Computed values

As measured, unstrained ZnTiO3 (R-3) has a static permittivity of 21 (ceramic, microwave frequency). At the DFT-PBEsol level, LN-type zinc metatitanate (+1.6% axial strain in the [1$\bar{1}$00] direction) shows an ε$_s$ of 38.5.
According to DFT (r2SCAN), In2 Se5 (#87) has an ε$_s$ of 24.0.
According to DFT (r2SCAN), LaYV2O8 (I-4m2) has an ε$_s$ of 12.0.
At the DFT-PBEsol level, CaZn2PCl3 (Pm) shows an ε$_s$ of 9.5.
According to DFT (r2SCAN), Ba1 Ca1 Mg1 Te3 (#63) (-1.5% biaxial strain parallel to (100)) has an ε$_s$ of 12.2.
At the DFT-PBEsol level, Na5BiF8 (C2/m) (remark: doubtful: it relaxed to a cell whose proportions differ from the given one's by over 8%) shows an ε$_s$ of 6.0.
At the DFT (r2SCAN) level, CsInSe2 (C2/c) shows an ε$_s$ of 8.8.
According to r²SCAN and r²SCAN+rVV10, ordered Mg$_{0.4}$Cd$_{0.6}$Se (#119) has an ε$_s$ of 8.3.
At the DFT (r2SCAN) level, Cu1 La3 Se7 Sn1 (#173) (+1.2% biaxial strain parallel to (0001)) shows an ε$_s$ of 17.7.
At the DFT-PBEsol level, KBrF2 (P63/mmc) shows an ε$_s$ of 5.3.
According to DFT (r2SCAN), BaSrZnN2 (I4mm) has an ε$_s$ of 24.1.
At the DFT (r2SCAN) level, Al1 Mg1 Rh1 Zr1 (#216) shows an ε$_s$ of 39.0.
According to DFT (r2SCAN), praseodymium oxytelluride (#139) has an ε$_s$ of 19.9.
According to r²SCAN+U and HSE06, Ga4V2O9 (P-3c1) has an ε$_s$ of 22.7.
Measurements on CaO (phase not stated) find a static permittivity of 11.8 (granules). According to DFT (LDA), calcium oxide (#216) has an ε$_s$ of 6.8.
According to DFT (r2SCAN), Cl5 F1 Fr2 Ga1 Na1 (#107) (+3.6% [110]/[001] shear strain) has an ε$_s$ of 9.3.
According to DFT (r2SCAN), ordered Ga$_{0.75}$Al$_{0.25}$N (#215) has an ε$_s$ of 9.4.
At the r²SCAN+U and HSE06 level, Ba1 Ca1 Mn2 O5 (#123) shows an ε$_s$ of 17.0.
According to DFT (r2SCAN), ordered Ga$_{0.5}$Al$_{0.5}$N (#26) has an ε$_s$ of 9.0.
At the r²SCAN+D3(BJ)-ATM level, ordered NaAl$_{0.5}$Ga$_{0.5}$Se$_2$ (#121) shows an ε$_s$ of 12.1.
According to DFT-PBEsol, Cs1 F3 K2 (#164) has an ε$_s$ of 7.4.
According to DFT (r2SCAN), B1 O6 Sc3 (#36) has an ε$_s$ of 16.2.
According to r²SCAN+U and HSE06, Ba1 Co2 F6 (#162) has an ε$_s$ of 7.4.
At the r²SCAN+D3(BJ) level, SrCd3S4 (P4/mmm) shows an ε$_s$ of 68.0.